{"formula": "tetragonal NbV2Mo3", "sg": "#123", "xc": "DFT-r2SCAN", "energy above hull [meV/atom]": 28, "cohesive energy [eV/atom]": 5.55, "states at Fermi level [per eV per atom]": 0.64, "unenhanced Sommerfeld coefficient [mJ/(mol K²)]": 9.06, "density [g/cm³]": 8.85}
{"formula": "monoclinic MgPd4Zn", "sg": "#12", "xc": "DFT-r2SCAN", "energy above hull [meV/atom]": 37, "cohesive energy [eV/atom]": 3.76, "states at Fermi level [per eV per atom]": 0.30, "unenhanced Sommerfeld coefficient [mJ/(mol K²)]": 4.26, "density [g/cm³]": 9.69}